Calculated properties

compound, space group, system, expt., theory, resistivity ρ at 300 K [μΩ·cm]
FeCo4, I4/m, -, -, GGA-PBEsol, 3
CaSn, Cmcm, -, -, r²SCAN, 39
Pd, Fm-3m, -1.6% biaxial strain in the (110) plane, unstrained Pd (Fm-3m): resistivity 10.8 μΩ cm (293 K), r²SCAN, 9
Ir4SiP, P4/mmm, -, -, PBEsol+SOC, 8